Simulation summary

Formula; System; Method; Remark; Result
a-Al–Mg–O (28.6 at.% Al, 14.3 at.% Mg and 57.1 at.% O); Ag at an interstitial site; HSE06 hybrid DFT; "this method missed its lab check; a learned potential made the glass; only 3 of 6 sites gave a value; often inside a band"; standard deviation of the vertical +1 → +2 trap level above the valence band edge, taken over sites 0.07 eV
amorphous HfSiO4; Ba on Hf's site; HSE06 hybrid DFT; "this method missed its lab check; a learned potential made the glass"; standard deviation of the vertical -1 → -2 trap level above the valence band edge, taken over sites 0.21 eV
amorphous TeO2; O vacancy; HSE06 hybrid DFT; "this method missed its lab check; a learned potential made the glass"; "standard deviation of the vertical +1 → +2 trap level above the valence band edge, taken over sites 0.65 eV; standard deviation of the vertical +1 → 0 trap level above the valence band edge, taken over sites 0.55 eV; standard deviation of the vertical 0 → +1 trap level above the valence band edge, taken over sites 0.19 eV; standard deviation of the vertical -1 → 0 trap level above the valence band edge, taken over sites 0.46 eV; standard deviation of the vertical -1 → -2 trap level above the valence band edge, taken over sites 0.45 eV; standard deviation of the vertical -2 → -1 trap level above the valence band edge, taken over sites 0.32 eV"
a-Al–O (40 at.% Al and 60 at.% O); N at an interstitial site; HSE06 hybrid DFT; "this method missed its lab check; a learned potential made the glass; often inside a band"; standard deviation of the vertical -2 → -3 trap level above the valence band edge, taken over sites 0.82 eV